Simulation summary

At the r²SCAN+rVV10 level, rhombohedral ThSrAs<sub>2</sub> [R-3m, rhombohedral] shows a nearest neighbours (Th–As) of 2.99 Å and a nearest neighbours (Sr–As) of 3.18 Å.